When TlIn<sub>2</sub>PuI<sub>6</sub> (space group R3) is calculated with r2SCAN+rVV10 shifted to the HSE06 gap, the calculated excess of the optical onset over the energy gap is 0.17 eV, the photon energy hν at the 10 per micron onset of direct absorption is 4.01 eV, the absorption coefficient at 589 nm from direct transitions is 0.39 per μm and the limiting efficiency of a 0.5-micrometre-thick solar cell based on the direct absorption spectrum is 15.6 %.

We ran MS2 on a sheet of ZrS2 and found that its electron affinity is 5.20 eV.

When Sc<sub>2</sub>FeC<sub>2</sub> (space group Pnma) is calculated with DFT (r2SCAN), the formation enthalpy is -0.41 eV per atom.

When BaGaAlTe<sub>4</sub> (space group P4/nbm) is calculated with r2SCAN+rVV10, the distance to the convex hull is 0.0 meV per atom, the E<sub>coh</sub> per atom is 3.71 eV per atom, the density ρ is 5.08 g/cm³ and the formation enthalpy with spin-orbit coupling is -0.989 eV per atom.

We ran DFT (r2SCAN) on Ni15Zn4Sn (space group P4/mmm) and found that its V<sub>zz</sub>(Sn) is 1.17 ×10²¹ V/m² and its Sn quadrupolar asymmetry parameter η<sub>Q</sub> is 0.00.

When the (213) surface of BeGeAs2 (space group I-42d) is calculated with r2SCAN+rVV10 (remark: may be polar), the surface energy σ is 1.21 J m⁻².

When S on N's site in ZnCN2 (space group I-42d) is calculated with r2SCAN with HSE06 band edges (remark: further charges may be stable), the zero-phonon transition energy for hole capture by the q = -1 defect is 2.69 eV.

We ran DFT (r2SCAN) on CrB-type strontium monosilicide (space group Cmcm) and found that its λ at the reflectance dip is 460 nm and its R<sub>min</sub> at the reflectivity dip is 37 %.